First-principles data

Au2 Cu1 Hf2 Sc1 Zn3 (Amm2, No. 38) by DFT-r2SCAN -> main component V_zz of the EFG tensor at Sc 2.03 ×10²¹ V/m², EFG asymmetry (Sc) 0.69, Sc quadrupolar coupling constant C_Q (absolute value) 10.8 MHz, highest-frequency Sc NQR line 2.19 MHz
Al4 Sn2 Sr3 (P-62m, No. 189) by DFT-r2SCAN -> formation energy from the elements -0.39 eV per atom
Gd4 O12 Zr3 (P-1, No. 2) by DFT-PBEsol -> frequency of the strongest IR mode 314 1/cm, highest infrared intensity among the vibrational modes 3172 km/mol, total IR intensity 20437 km/mol, max. polar LO freq. 687 1/cm
lutetium niobate (LuNbO4) (F-43m, No. 216) by DFT-PBEsol -> isotropic shear modulus μ (Hill approximation) 10.74 GPa, Hill-averaged Young's modulus 30.67 GPa, single-crystal elastic constant C11 80.66 GPa, single-crystal elastic constant C12 65.75 GPa, single-crystal elastic constant C44 13.72 GPa
Be1 Se2 Zn1 (R3m, No. 160), temperature: 300 by r2SCAN+rVV10 -> max. principal κ_L (300 K, BTE, r2SCAN) 24.97 W/m-K, mean κ_lat at 300 K with no phonon–isotope scattering (r2SCAN phonon BTE) 25.69 W/m-K, four-phonon scattering fraction for heat-carrying modes at 300 K from the Boltzmann transport equation with r2SCAN 11.1 %, phonon mean-free-path at a normalised accumulated thermal conductivity of 0.5 at 300 K (Peierls–Boltzmann equation, r²SCAN) 110.4 nm, a-axis lattice thermal conductivity at 300 K (r2SCAN, phonon BTE) 24.97 W/m-K, BTE-calculated b-direction phonon thermal conductivity κ_ph at 300 K in r2SCAN 24.97 W/m-K
Zr2Fe2Al (Immm), +3% uniaxial strain along [100], other dimensions held by EAM (force field) -> energy relative to the unstrained structure 7.324 meV atom⁻¹, tension-positive uniaxial stress 4.657 GPa
F6 Pd1 Zn1 (R-3, No. 148) by DFT-HSE06 -> calculated band-gap energy 3.87 eV
As1 Ru1 S1 (P21, No. 4) by PBEsol+DMFT -> long-time d-shell moment in the paramagnet (maximum over sites) 0.000 Bohr magnetons, largest unscreened (instantaneous) d-shell local moment 1.413 Bohr magnetons
F7 Li3 Mg2 (Cmc21, No. 36) by DFT-r2SCAN -> hull distance 35 meV atom⁻¹, cohesive energy E_c 4.66 eV per atom, crystal density 2.87 g/cc
Al2 Cu4 Ga1 In1 S8 (Amm2, No. 38), -1% uniaxial strain parallel to [100] by DFT-HSE06 -> calculated E_g (direct) 2.003 eV
Ag2TeCl6 (R-3) by r2SCAN+rVV10 -> single-axis rms displacement u_rms (Ag, 0 K) 0.064 Å, single-axis rms displacement u_rms (Te, 0 K) 0.043 Å, single-axis rms displacement u_rms (Cl, 0 K) 0.067 Å
Bi2 Ca1 Zr1 (R-3m, No. 166) by DFT-r2SCAN -> lattice constant a 4.310 Å, c 22.40 Å, crystal density 7.593 g/cc, average distance from each atom to its closest neighbor 3.067 Å, d_min(Bi–first shell) 3.021 Å, longest Bi bond length in the first coordination shell 3.206 Å